DFT results

compound; space group; case; method; remark; result
orthorhombic Zn₂PN₃; Cmc2₁; gap: HSE06, wavelength: 589, thickness: 500; an independent-particle absorption spectrum (r²SCAN, shifted to HSE06's gap); -; "calculated energy of the absorption threshold above the fundamental gap 0.88 eV; index of refraction n for 589 nm light 2.18; birefringence Δn at 589 nm 0.009"
tetragonal ordered Sn₀.₂₅Si₀.₇₅O₂; P4̄m2; -; LAK; doubtful: it includes the strain energy of another functional's geometry; ΔEf -2.62 eV per atom
monoclinic Sr₂BiPtO₆; C2/m; -; r²SCAN; -; ΔE to next VB (same spin) 0.00 eV
cubic BaIn₄F₁₂; Im3̄m; -; r²SCAN; -; "Ba 5d partial density of states at the Fermi level per eV per Ba atom 0.014; In 5s partial density of states at the Fermi level per eV per In atom 0.28; In 5p partial density of states at the Fermi level per eV per In atom 0.045; F 2p partial density of states at the Fermi level per eV per F atom 0.026"
orthorhombic TiSnO₄; Cmmm; holes; HSE06 with spin–orbit coupling; -; "maximum PF/τ at 300 K 5.2 ×10¹⁰ W/(m K² s); maximum PF/τ at 600 K 14 ×10¹⁰ W/(m K² s); maximum PF/τ at 900 K 27 ×10¹⁰ W/(m K² s)"
NaLiCr2N4; I-4; -; r²SCAN; -; atomic volume 12.1 Å^3/atom
tetragonal ScHfSb; P4/nmm; wavelength: 775, thickness: 10; r²SCAN+rVV10, from the optical spectrum; -; intraband plasma energy ħω_p 3.44 eV
orthorhombic MgRhPt₂; Cmmm; -; r²SCAN; -; "bare plasma frequency ωpl 7.05 eV; vF,rms 6.24 ×10⁵ m/s; product of electrical resistivity ρ and carrier mean free path λ 6.44 ×10⁻¹⁶ Ω m²; minimum plasma frequency 6.21 eV; maximum plasma frequency 7.94 eV; resistivity–mean free path product along the best axis 5.21 ×10⁻¹⁶ Ω m²"
cubic Au (111)/tetragonal MgAs₄ (101) interface; -; -; r²SCAN+rVV10; this method failed a lab check: work of separation; work of interfacial separation 1.21 J/m^2
γ-BaAlF₅; -; -; r²SCAN; -; "NLO coefficient d_powder 0.22 pm/V; max. d_SHG (all polarizations parallel) 0.40 pm/V; Miller coefficient 0.123 pm/V"
Mg0.633Pt0.367S; Fm-3m; random alloy; r²SCAN; The cell didn't keep the structure that is given, since its atoms moved up to 2.1 Å from their sites and it was strained by 6%, so its values are those of a distorted form; "mixing enthalpy ΔH_mix 43.7 meV/atom; mixing enthalpy interaction parameter 0.377 eV per shared site; net spin magnetic moment per atom 0.00 μB/atom; density 5.01 g/cm³; relative volume deviation from Vegard's law 16.9 %"
orthorhombic Tb₃PS₂; Immm; -; PBEsol; -; "density 7.48 g/cm³; signed distance to the hull of all other phases (positive above) -2 meV/atom; density of states at the Fermi level 0.35 per eV per atom"
tetragonal Ba₂Nb₅O₉ (001) contact on cubic BeTe (110); -; -; r²SCAN+rVV10 with HSE06 band edges; this method failed a lab check: a barrier's change between two metals on one substrate; "Ec − EF at the interface 0.330 eV; EF − Ev at the interface 2.05 eV"
hexagonal CrSnO₂; P6₃/mmc; spins parallel; MS0; -; atomic volume 13.3 Å^3/atom
Ca2AuBi; Fm-3m; (110) surface, 5.3 Å film; HSE06; -; E_vac − E_VBM 3.34 eV
orthorhombic Ti₃C₂; Fddd; -; r²SCAN; -; "Ti 3d partial density of states at the Fermi level per eV per Ti atom 0.49; C 2p partial density of states at the Fermi level per eV per C atom 0.047"